When ZnTe (zinc telluride) (space group P42/mnm, tetragonal) is calculated with SevenNet-0 (machine-learned potential), the cell volume V is 247.5 Å³ and the number of formula units Z is 4.

We ran DFT (r2SCAN) on V3Ni20B6 (space group Fm-3m, cubic) and found that its volume of the unit cell (Z = 4) is 1112 Å³.

When AlHfZn4 (space group P6/mmm, hexagonal) is calculated with DFT (r2SCAN), the unit cell volume is 93.51 Å³ and the number of atoms in the cell is 6.

We ran DFT (r2SCAN) on Cu3InO3 (space group R-3c, rhombohedral) and found that its volume of the unit cell (hexagonal axes) is 547.3 Å³ and its number of atoms in the cell is 42.

When Ta2CoB2 (space group Immm, orthorhombic) is calculated with DFT (r2SCAN), the conventional cell volume is 109.4 Å³ and the number of atoms in the cell is 10.

We ran DFT (r2SCAN) on Sr2Zn2Sn3 (space group Cmcm, orthorhombic) and found that its unit cell volume is 754.0 Å³ and its number of atoms in the cell is 28.

When Nb2PdS4 (space group C2/m, monoclinic) is calculated with DFT (PBEsol), the unit-cell volume is 236.7 Å³ and the number of formula units Z is 2.

We ran DFT (r2SCAN) on Cr2C (dichromium carbide) (space group Pnnm, orthorhombic) and found that its conventional cell volume is 63.54 Å³, its number of formula units Z is 2 and its volume per atom is 10.59 Å³.